DFT results

Task: estimate the DFT (PBEsol) result for Lu₁₀O₁₁(SeO₃)₄ (#41).
Answer: volume of the unit cell 2025 Å³ and number of formula units Z 4

Task: estimate the DFT (PBEsol) result for MgCdS₂ (#160).
Answer: unit cell volume (hexagonal axes) 283.8 Å³ and number of formula units Z 3

Task: estimate the PET-OMat-S+D3(BJ) (machine-learned potential) result for InAl₂As₂Sb (#8).
Answer: cell volume 316.9 Å³, number of formula units Z 2 and volume per atom 26.41 Å³

Task: estimate the PET-OMAD-S+D3(BJ) (machine-learned potential) result for InGa₂Al₂Sb₅ (#44).
Answer: unit-cell volume 577.4 Å³, number of formula units Z 2 and volume per atom 28.87 Å³

Q: What does r2SCAN+rVV10 give for Sb₈Se₃ (#166)?
A: The unit cell volume (hexagonal axes, 33 atoms) is 966.9 Å³ and the volume per atom is 29.30 Å³.

Q: What does r2SCAN+D3(BJ) give for C16H11ClO (P1)?
A: The unit cell volume is 287.4 Å³ and the number of atoms in the cell is 29.

Q: What does optB86b-vdW give for LiClO4 (Pnma)?
A: The volume of the unit cell is 283.9 Å³ and the number of formula units Z is 4.

Q: What does DFT (LDA) give for B₅P₃Sb₂ (#160)?
A: The volume of the conventional unit cell (hexagonal axes) is 411.4 Å³ and the number of formula units Z is 3.

Q: What does MACE-MPA-0 (machine-learned potential) give for layered perovskite K₂NiF₄ (remark: not the ground state)?
A: The volume of the unit cell is 221.6 Å³ and the number of atoms in the cell is 14.

Task: estimate the hybrid DFT (HSE06) result for Hf₂RhAu₃ (#99).
Answer: conventional cell volume (6 atoms) 106.7 Å³

Task: estimate the r2SCAN+rVV10 result for Sn(OH)Br (#12).
Answer: volume of the conventional unit cell (16 atoms) 293.8 Å³

Task: estimate the DFT (r2SCAN) result for Np(PO₄)Cl (#12).
Answer: conventional cell volume 420.8 Å³ and number of atoms in the cell 28

Q: What does DFT (PBEsol) give for TaMo₃C₄ (#221)?
A: The cell volume is 82.90 Å³ and the number of atoms in the cell is 8.

Q: What does DFT (r2SCAN) give for NbB₂ (#166)?
A: The cell volume (hexagonal axes, 18 atoms) is 177.8 Å³ and the volume per atom is 9.880 Å³.

Task: estimate the r2SCAN+D3(BJ) result for H₄Hg₂P₂BrCl (#25).
Answer: cell volume (Z = 1) 201.3 Å³

Q: What does DFT (PBEsol) give for delafossite CuYO2 (R-3m)?
A: The cell volume V (hexagonal axes, Z = 3) is 180.8 Å³ and the volume per atom is 15.07 Å³.